First-principles data

| Formula | Symmetry | Case | Theory | Remark | Result |
|---|---|---|---|---|---|
| 1T-SnSe₂ | - | - | r2SCAN+rVV10 | - | isochoric specific heat capacity (298 K) 0.259 J g⁻¹ K⁻¹ |
| ZrSnS₃Se | P3m1 | Sb_Sn (site 1 of 2), 1 out of 6 | rev-vdW-DF2 | - | computed HOMO-LUMO gap 0.000 eV |
| HfV₆Ga₆ | Immm | - | DFT (r2SCAN) | - | atomic volume 15.5 Å3/atom |
| HfSiO4 | I41/amd | N on O's site next to Si on Hf's site | hybrid DFT (HSE06) | - | metastable E(+2/+3) - E_VBM 2.12 eV; metastable E_CBM - E(+2/+3) 5.12 eV; metastable E(+1/+2) - E_VBM 1.84 eV; metastable E_CBM - E(+1/+2) 5.40 eV |
| Cd(H₂PO₄)₂·2H₂O | P2₁/c | - | r2SCAN+rVV10 | - | elastic modulus c11 59.1 GPa; elastic modulus c12 37.2 GPa; elastic modulus c13 34.8 GPa; elastic modulus c22 93.7 GPa; elastic modulus c23 49.2 GPa; elastic modulus c33 78.1 GPa |
| LaZrNi2 | Amm2 | - | MACE-MPA-0 (machine-learned potential) | - | min. optical phonon freq. at Γ (imag. as negative) 85.74 cm⁻¹ |
| TaRu3 | P-6m2 | - | DFT (r2SCAN) | - | plasma energy ħω_p 6.17 eV; root mean square (RMS) electron velocity on the Fermi surface 4.78 ×10⁵ m/s; resistivity–mean free path product (ρλ) 7.04 ×10⁻¹⁶ Ω m²; minimum plasma frequency 4.23 eV; maximum plasma frequency 6.94 eV; ρ_0λ along the best axis 5.84 ×10⁻¹⁶ Ω m² |
| MoMnNi₆ | P4/mmm | - | DFT (r2SCAN) | - | Mn NQCC (absolute value) 4.06 MHz; highest zero-field quadrupole resonance frequency of the Mn nuclei 1.22 MHz |
| (101)-oriented Sr₄As₂O surface | I4/mmm | terminated by SrO over Sr, from the bulk band edges | r2SCAN+rVV10 | - | surface electron affinity 0.89 eV |
| AgSb(SO4)2 | R-3 | - | DFT (r2SCAN) | - | elastic modulus c11 75.3 GPa; elastic modulus c12 49.9 GPa; elastic modulus c13 33.9 GPa; elastic modulus c33 46.2 GPa; elastic modulus c44 27.1 GPa; elastic modulus c14 2.8 GPa |
| MnCu₆Ga | P6̄m2 | - | DFT (r2SCAN) | - | modulus of rigidity 45.2 GPa; E 123 GPa; Poisson's ratio ν 0.36; mass density 8.58 g cm⁻³; B 143 GPa; elastic anisotropy (universal index) 0.66 |
| C₇H₂₀ClO₂PSi₂ | P1̄ | - | r2SCAN+rVV10 | - | computed electronic band gap 6.18 eV |
| 6H SiC(0001)B on P-3m1 SrMg2N2(0001) | - | - | r2SCAN+rVV10 with HSE06 band edges | - | VBO (SiC − SrMg₂N₂) -0.91 eV; CBO (SiC − SrMg₂N₂) -0.94 eV |
| Ag₂CuVTe₄ | P4̄2m | - | r2SCAN with spin–orbit coupling | The undoped crystal's own electrons and holes change the coefficient by 10 μV/K or more up to 10¹⁸ per cm³ at 600 K and up to 10¹⁹ at 900 K, and the second set's often at heavier doping and lower temperature too. Those values hang on the gap, and on giving electrons and holes the same relaxation time. r2SCAN usually makes a gap too narrow | intrinsic Seebeck coefficient along the a axis at 300 K 789 μV K⁻¹; intrinsic Seebeck coefficient along the a axis at 600 K 438 μV K⁻¹; intrinsic Seebeck coefficient along the a axis at 900 K 313 μV K⁻¹; Seebeck coefficient S_c of the undoped material at 300 K 68 μV K⁻¹; Seebeck coefficient S_c of the undoped material at 600 K 129 μV K⁻¹; Seebeck coefficient S_c of the undoped material at 900 K 167 μV K⁻¹ |
| fluorite-type PtAl2 | Fm-3m | - | PBEsol with spin–orbit coupling | - | T_c (μ* = 0.10) 0.64 K; T_c (μ* = 0.16) 0.00 K |
| SrZr(PO₄)₂ | P1̄ | Zr_Sr | hybrid DFT (HSE06) | further charges may be stable | E(+1/+2) - E_VBM 4.10 eV; E_CBM - E(+1/+2) 2.00 eV; E(0/+1) - E_VBM 5.44 eV |
| Ga2GeO4F2 | Pnma | - | DFT (r2SCAN) | - | electron effective mass 0.35 m₀ |
| RuIr₂Ga₃ | Cmmm | - | DFT (r2SCAN) | - | ⟨q_Bader⟩(Ru) -0.55 e; ⟨q_Bader⟩(Ir) -0.93 e; ⟨q_Bader⟩(Ga) 0.80 e |
| CuGaI₃Br | P1 | - | r2SCAN+rVV10 | - | electron effective mass 0.88 m₀ |
| HfTaAl₆ | P4/mmm | - | DFT (r2SCAN) | - | real dielectric function ε_1(633 nm) 17; Im(ε) at 633 nm 25 |
| Y2AgAuO4 | P-6m2 | holes | r2SCAN with spin–orbit coupling | - | maximum power factor divided by relaxation time at 300 K 38 ×10¹⁰ W/(m K² s); maximum power factor divided by relaxation time at 600 K 52 ×10¹⁰ W/(m K² s); maximum power factor divided by relaxation time at 900 K 58 ×10¹⁰ W/(m K² s) |
| ScMgAgAl | F-43m | - | DFT (r2SCAN) | - | interband part of Im ε(ω) at a photon energy of 3 eV 13; interband part of Im ε(ω) at a photon energy of 5 eV 8.1 |
| CuAu₂Zn | P4/mmm | - | DFT (r2SCAN) | - | CIELAB lightness L* 85; a* value 10; CIELAB b* 12; C* 16 |
| CaAsS3 | R-3 | - | PET-OMAD-S+D3(BJ) (machine-learned potential) | - | Hill shear modulus 17.26 GPa; Young's modulus E in the Hill approximation 43.49 GPa; C11 72.09 GPa; C12 24.83 GPa; C13 14.92 GPa; C33 36.70 GPa |
| Mg2Mn(PO4)2 | P21/c | - | r2SCAN+U | - | principal EFG component V_zz at the Mg site 1.33 ×10²¹ V/m²; EFG asymmetry parameter η at the Mg site 0.10; Mg NQCC (absolute value) 6.40 MHz; highest zero-field quadrupole resonance frequency of the Mg nuclei 1.92 MHz; principal EFG component V_zz at the Mn site 3.77 ×10²¹ V/m²; EFG asymmetry parameter η at the Mn site 0.49 |
| CaAu₄Al₈Si | I4/mmm | - | DFT (r2SCAN) | - | N(E_F) with SOC 0.22 per eV per atom |
| Na6AuF12 | P-1 | - | DFT (r2SCAN) | - | electron effective mass m_e* (2° off the b-axis) 6.9 m₀ |
| Ti₃Sn | P4/mmm | - | hybrid DFT (HSE06) | - | density of states N(E) averaged over approximately E_F ± 0.2 eV 0.838 states/eV per atom; average v_F 2.222 10⁵ m/s |
| silicon titanium oxide glass (Ti/(Si+Ti) = 0.05) | - | - | DFT (r2SCAN) | a learned potential made the glass | energy of formation -2.934 eV per atom |
| Mg2Cd3S5 | R3m | +1.5% biaxial strain in the (0001) plane, other dimensions held | rev-vdW-DF2 | - | computed minimum direct energy gap 1.489 eV |
| Cs4AcO4 | C2/m | - | hybrid DFT (HSE06) | - | maximum absolute site-projected moment within O spheres 0.44 Bohr magnetons |
| KYCuBr₆ | C2 | - | r2SCAN+U+rVV10 | - | E_form -1.51 eV per atom |